| Crystal | Symmetry | Functional | Remark | Result |
|---|---|---|---|---|
| BaAl | I4/mmm | r2SCAN+rVV10 | - | cell volume V 539.9 Å³; number of atoms in the cell 16; volume per atom 33.74 Å³ |
| zirconium(IV) telluride (ZrTe2) | R-3m | rVV10 | - | cell volume (hexagonal axes) 573.6 Å³; number of atoms in the cell 18 |
| wurtzite boron monoarsenide | - | GFN1-xTB (tight binding) | - | unit-cell volume (Z = 2) 52.25 Å³ |
| Fe2SeTe | P-6m2 | DFT (PBEsol) | doubtful | cell volume 64.39 Å³; number of formula units Z 1 |
| SiGe | P3m1 | PET-OMAD-S (machine-learned potential) | - | unit cell volume 170.0 Å³; number of formula units Z 4 |
| SbNbO4 | Cmc21 | DFT (PBEsol) | - | volume of the conventional unit cell (24 atoms) 331.1 Å³; volume per atom 13.79 Å³ |
| cubic BaTiO3 | Pm-3m | r2SCAN meta-GGA | - | unit cell volume (5 atoms) 63.71 Å³; volume per atom 12.74 Å³ |
| K2TaVO6 | Fm-3m | DFT (PBEsol) | - | cell volume (40 atoms) 469.4 Å³ |
| Sc3NiAg | Fmmm | r2SCAN meta-GGA | - | unit cell volume (40 atoms) 784.4 Å³ |
| W4Te3 | R-3m | r2SCAN+D3(BJ) | - | volume of the conventional unit cell (hexagonal axes) 829.5 Å³; number of atoms in the cell 42 |
| PtPd2NiGe4 | Pm | DFT (PBE) | - | cell volume V 128.0 Å³; number of atoms in the cell 8; volume per atom 16.00 Å³ |
| TaCoMo | P3m1 | EAM (force field) | - | unit-cell volume (3 atoms) 45.51 Å³ |
| PbFe2TiO6 | R3 | DFT (PBEsol) | - | unit-cell volume (hexagonal axes) 335.7 Å³; number of atoms in the cell 30; volume per atom 11.19 Å³ |
| chromium dinitride (CrN2) | P6_3/mmc | MS2 | - | unit-cell volume 46.87 Å³; number of atoms in the cell 6 |
| ZnTi2Se4 | Fd-3m | r2SCAN meta-GGA | - | unit cell volume (56 atoms) 1228 Å³; volume per atom 21.92 Å³ |
| MnSi2Te4 | R-3m | r2SCAN+rVV10 | - | unit-cell volume (hexagonal axes) 537.8 Å³; number of atoms in the cell 21 |